DFT results

## Sr2MgN6C6O6 (R-3)
DFT-HSE06 results
cell volume (hexagonal axes, Z = 3): 675.5 Å³